DFT results

When Fr2NaScI6 in Fm-3m is calculated with r2SCAN + SOC, the r2SCAN gap with the coupling is 2.39 eV.
When C13H17N3O in P21 is calculated with r2SCAN + SOC, the r2SCAN gap with the coupling is 3.73 eV.
When Na8P2S in C2/m is calculated with r2SCAN + SOC, the r2SCAN gap with the coupling is 0.94 eV.
When K2NaAsO4 in P2_1/m is calculated with r2SCAN + SOC, the r2SCAN gap with the coupling is 4.42 eV.
When Cu2ZnO4 in I4_1/a is calculated with r2SCAN + SOC, the r2SCAN gap with the coupling is 0.31 eV.
We ran r2SCAN + SOC on Cs3AcSb2O6 in P-3m1 and found that its r2SCAN gap with the coupling is 3.35 eV.
When CsCaAs in P4/nmm is calculated with r2SCAN + SOC, the r2SCAN gap with the coupling is 1.95 eV.
We ran r2SCAN + SOC on BaAl4O7 in Pmn2_1 and found that its r2SCAN gap with the coupling is 5.08 eV.
When C14H8I2N4 in P2_1/c is calculated with r2SCAN + SOC, the r2SCAN gap with the coupling is 2.05 eV.
We ran r2SCAN + SOC on ScSe2 in P-1 and found that its r2SCAN gap with the coupling is 1.14 eV.
When Na2LiI3 in Immm is calculated with r2SCAN + SOC, the r2SCAN gap with the coupling is 4.34 eV.
We ran r2SCAN + SOC on NaAg2AsO4 in I-42m and found that its r2SCAN gap with the coupling is 0.92 eV.